## Ge4LaRh4Y (space group P4/mmm, No. 123)
DFT (r2SCAN) results
ε″ (interband, 3 eV): 10
ε″ (interband, 5 eV): 8.8

## Al2Ge4La3 (space group C2/m, No. 12)
DFT (r2SCAN) results
remark: metallic, and in good metals electrons carry most of the heat
Pugh's ratio B/G: 2.76
longitudinal wave speed cL: 4.19 km s⁻¹
shear wave velocity: 2.07 km s⁻¹
average speed of sound: 2.32 km s⁻¹
Debye temperature: 242 K
amorphous limit of the lattice thermal conductivity: 0.57 W/m·K

## InTe2Ti (space group P-3m1, No. 164)
r2SCAN+rVV10 results
CIELAB lightness L*: 68
CIELAB a*: 3
CIELAB b*: -5
C* value in CIELAB color space: 6

## HfMn2Al5 (space group I4/mmm)
DFT (r2SCAN) results
mean imaginary part of the interband dielectric function from 800 to 2500 nm: 34

## ScGe0.233Ga0.767 (space group Cmcm), random alloy
DFT (r2SCAN) results
average Sc–Ge bond length: 2.89 Å
average Sc–Ga bond length: 2.89 Å
average NN distance d(Ge–Ge): 2.61 Å
average Ge–Ga bond length: 2.55 Å
average NN distance d(Ga–Ga): 2.53 Å

## Sn3Y2 (space group P4/m, No. 83)
DFT (r2SCAN) results
ε″ (interband, 3 eV): 13
ε″ (interband, 5 eV): 7.4

## Ca2MgNZn (space group P4/mmm, No. 123)
DFT (r2SCAN) results
elastic tensor component C33: 117.8 GPa
elastic tensor component C44: 44.21 GPa
isotropic Poisson ratio (VRH): 0.221
longitudinal sound speed in the polycrystalline material: 6.052 km s⁻¹
shear sound speed (polycrystalline): 3.621 km s⁻¹
ΘD (elastic): 436.6 K

## BaNi3Cu2 (space group P6/mmm)
DFT (r2SCAN) results
K0: 104 GPa

## cubic TbAs(100)/tetragonal HfO2(001)
r2SCAN+rVV10 results
shortest nearest-neighbor distance across the interface: 2.29 Å
interfacial dipole: 0.02 eV

## Ni2SnY2 (space group P4/mbm, No. 127)
DFT (r2SCAN) results
width of the hyperbolic region: 0.00 eV
mean imaginary part of the interband dielectric function from 800 to 2500 nm: 38

## Ba3MgTa2O9 (space group P-3m1), Ti on Ta's site
r2SCAN with HSE06 band edges results
acceptor level (0/-1) above Ev: 0.97 eV
acceptor level (0/-1) below Ec: 3.89 eV

## Co4PdPt4 (space group I4/mmm, No. 139)
DFT (r2SCAN) results
magnetic moment: 1.06 μB/atom

## Li2Mn(O2)3 (space group R-3)
r2SCAN+U results
K0: 75 GPa

## Ho3O6Sc (space group R-3, No. 148), calculated at 300 K
DFT (r2SCAN) results
median mean free path of heat carriers: 140 nm
median speed of heat-carrying phonons: 2.9 km s⁻¹
median lifetime of heat-carrying phonons: 40 ps

## V7Ru (space group Im-3m)
rMS-RPBEl results
theoretical band gap: 0.00 eV

## MgAu2F12 (space group C2/c)
r2SCAN shifted to the HSE06 gap results
energy at which direct absorption first reaches 1 per micrometre: 4.31 eV
theoretical blueshift of the absorption onset from the bandgap: 0.19 eV
energy at which direct absorption first reaches 10 per micrometre: 4.49 eV
direct absorption coefficient at 589 nm: 0.00 per μm
ideal solar cell efficiency η (thickness L = 0.5 μm, direct absorption): 0.0 %